Simulation summary

Q: What does LDA give for hexagonal MnFeP?
A: The unit-cell volume (9 atoms) is 97.37 Å³.

Q: What does r2SCAN give for layered LiCrO2 (R-3m) (remark: not the ground state)?
A: The unit-cell volume (hexagonal axes) is 105.4 Å³ and the number of atoms in the cell is 12.